Simulation summary

amorphous Si63Ca25B12 oxide
functional: r2SCAN+rVV10
remark: a learned potential made the glass
bond length averaged over all bonds: 1.861 angstrom
ΔE_f: -3.026 eV atom⁻¹

amorphous B40Si33Ba27 oxynitride with 6% N
functional: r2SCAN+rVV10
remark: a learned potential made the glass
bond length averaged over all bonds: 2.120 angstrom
ΔE_f: -2.810 eV atom⁻¹